formula, symmetry, method, volume of the unit cell (10 atoms) [Å³]
Hg2Mg2Sr, #139, r²SCAN, 263.3